{"compound": "film of F-43m YPtSb (110) on F-43m InSb (110)", "method": "r2SCAN+rVV10", "work of separation [J/m²]": 1.57, "shortest distance across [Å]": 2.80, "interface dipole [eV]": -0.211}
{"compound": "Pd-Al compound PdAl", "space_group": "P2_13", "system": "electrons as charge carriers", "method": "r2SCAN + spin-orbit coupling", "remark": "The undoped crystal's own electrons and holes change the coefficient by 10 μV/K or more up to 10²¹ per cm³ at 300 K, up to 10²¹ at 600 K and up to 10²¹ at 900 K, and the second set's often at heavier doping and lower temperature too. Those values, of which some even have their sign reversed, hang on the overlap, and on giving electrons and holes the same relaxation time. HSE06 gives these bands no gap", "Seebeck coefficient at 300 K (doping 1e+18 per cm³) [μV/K]": 13, "Seebeck coefficient at 300 K (doping 1e+19 per cm³) [μV/K]": 13, "Seebeck coefficient at 300 K (doping 1e+20 per cm³) [μV/K]": 13, "Seebeck coefficient at 300 K (doping 1e+21 per cm³) [μV/K]": 11}